Computed values

BaSrS<sub>2</sub>O<sub>8</sub> in P-3m1, #164 by r²SCAN → cell volume 203.6 Å³, number of formula units Z 1
Hf3Te2 in I4/mmm by rVV10 → conventional cell volume (10 atoms) 255.9 Å³
rhombohedral NaN<sub>3</sub> by GGA-PBEsol → volume of the conventional unit cell (hexagonal axes) 175.1 Å³, number of formula units Z 3
VBaO<sub>2</sub>N in P4mm, #99 by r2SCAN+rVV10 → unit cell volume (5 atoms) 66.25 Å³
MoW<sub>2</sub>TaP<sub>4</sub> in C2, #5 by SevenNet-0 (machine-learned potential) → unit-cell volume 237.9 Å³, number of atoms in the cell 16
RbNaCd2Bi2 in P4mm by PET-MAD-S 1.6 (machine-learned potential) → unit cell volume 203.9 Å³, number of formula units Z 1
Mo<sub>3</sub>O<sub>8</sub> in P2<sub>1</sub>, #4 by r2SCAN+U → unit cell volume 709.7 Å³, number of atoms in the cell 44
ordered Mg<sub>0.5</sub>Zn<sub>0.5</sub>SiAs<sub>2</sub> in I-4, #82 by r²SCAN → unit cell volume (16 atoms) 359.0 Å³, volume per atom 22.44 Å³
InCu<sub>6</sub>Y<sub>6</sub>Ge<sub>2</sub> in C2/m, #12 by GGA-PBEsol → volume of the unit cell 583.9 Å³, number of atoms in the cell 30, volume per atom 19.46 Å³
Sb<sub>2</sub>GaN<sub>2</sub>As in P3m1, #156 by MS-B86bl → unit cell volume (6 atoms) 114.9 Å³
monoclinic Cu<sub>2</sub>GeS<sub>3</sub> by PET-OMat-S (machine-learned potential) → volume of the conventional unit cell 450.6 Å³, number of formula units Z 4, volume per atom 18.78 Å³
bcc Rb by BEEF-vdW → unit cell volume 188.1 Å³, number of atoms in the cell 2, volume per atom 94.05 Å³